Simulation summary

Formula & Theory & Remark & Specific heat capacity in the harmonic approximation at 500 K [J/g·K] & Specific heat capacity in the harmonic approximation at 600 K [J/g·K] \\
\hline
amorphous H26N31Si43 (density 1.986 g/cm³) & r2SCAN+rVV10 & a learned potential made the glass & 1.10 & 1.18 \\